DFT results

According to r²SCAN, Pd4Al3Si [R3] has a distance to the convex hull of 3 meV per atom, a cohesive energy of 4.80 eV atom⁻¹, a density of states at the Fermi energy of 0.20 per eV per atom, a bare Sommerfeld coefficient of 3.68 mJ/(mol K²) and a calculated density of 7.81 g/cm3.
At the r²SCAN+rVV10 level, intermetallic Fr$_2$PbBi$_2$ [No. 12] shows a distance to the convex hull of 35 meV per atom, a density of states at the Fermi energy of 0.06 per eV per atom, a bare Sommerfeld coefficient of 0.65 mJ/(mol K²), a calculated density of 7.91 g/cm3 and an energy of formation including the spin-orbit interaction of -0.420 eV atom⁻¹.
At the r²SCAN level, TmPd2Sn [Fm-3m] (remark: 4f levels left out) shows a distance to the convex hull of 0.0 meV per atom, a density of states at the Fermi energy of 0.42 per eV per atom, a bare Sommerfeld coefficient of 3.92 mJ/(mol K²), a calculated density of 11.15 g/cm3 and an energy of formation including the spin-orbit interaction of -0.925 eV atom⁻¹.
At the r²SCAN level, CaLa2Ni2 [Cmmm] shows a distance to the convex hull of 3 meV per atom, a cohesive energy of 4.06 eV atom⁻¹, a density of states at the Fermi energy of 0.86 per eV per atom, a bare Sommerfeld coefficient of 10.15 mJ/(mol K²) and a calculated density of 5.41 g/cm3.
According to r²SCAN, vanadium iron silicide (VFe$_{11}$Si$_4$) [No. 166] has a distance to the convex hull of 17 meV per atom, a cohesive energy of 4.90 eV atom⁻¹, a density of states at the Fermi energy of 0.57 per eV per atom, a bare Sommerfeld coefficient of 21.6 mJ/(mol K²) and a calculated density of 7.28 g/cm3.
According to r²SCAN, intermetallic Ti$_6$NbPd$_5$ [No. 71] has a distance to the convex hull of 48 meV per atom, a cohesive energy of 5.02 eV atom⁻¹, a density of states at the Fermi energy of 1.04 per eV per atom, a bare Sommerfeld coefficient of 29.3 mJ/(mol K²) and a calculated density of 7.98 g/cm3.
At the r²SCAN+rVV10 level, intermetallic BaCuBi [No. 187] shows a distance to the convex hull of 77 meV per atom, a cohesive energy of 3.63 eV atom⁻¹, a density of states at the Fermi energy of 0.09 per eV per atom, a bare Sommerfeld coefficient of 0.60 mJ/(mol K²), a calculated density of 7.48 g/cm3 and an energy of formation including the spin-orbit interaction of -0.639 eV atom⁻¹.
At the r²SCAN level, Ba4Nb3O10 [I4/mmm] shows a distance to the convex hull of 0.0 meV per atom, a cohesive energy of 6.37 eV atom⁻¹, a density of states at the Fermi energy of 0.26 per eV per atom, a bare Sommerfeld coefficient of 10.2 mJ/(mol K²) and a calculated density of 6.54 g/cm3.
According to r²SCAN, intermetallic Y$_8$Ir [No. 189] has a distance to the convex hull of 64 meV per atom, a cohesive energy of 4.66 eV atom⁻¹, a density of states at the Fermi energy of 0.92 per eV per atom, a bare Sommerfeld coefficient of 19.62 mJ/(mol K²), a calculated density of 5.50 g/cm3 and an energy of formation including the spin-orbit interaction of -0.196 eV atom⁻¹.
At the r²SCAN level, UNp2HfN4 [P2/m] shows a distance to the convex hull of 2 meV per atom, a cohesive energy of 6.64 eV atom⁻¹, a density of states at the Fermi energy of 0.48 per eV per atom, a bare Sommerfeld coefficient of 8.96 mJ/(mol K²), a calculated density of 14.16 g/cm3 and an energy of formation including the spin-orbit interaction of -1.688 eV atom⁻¹.
At the r²SCAN level, intermetallic Ba$_2$Sr$_7$Ca$_3$ [No. 10] shows a distance to the convex hull of 58 meV per atom, a cohesive energy of 1.86 eV atom⁻¹, a density of states at the Fermi energy of 0.64 per eV per atom, a bare Sommerfeld coefficient of 18.2 mJ/(mol K²) and a calculated density of 2.48 g/cm3.
According to r²SCAN, hafnium cobalt boride (HfCo$_5$B$_2$) [No. 71] has a distance to the convex hull of 158 meV per atom, a cohesive energy of 5.54 eV atom⁻¹, a density of states at the Fermi energy of 0.59 per eV per atom, a bare Sommerfeld coefficient of 11.12 mJ/(mol K²), a calculated density of 9.81 g/cm3 and an energy of formation including the spin-orbit interaction of -0.243 eV atom⁻¹.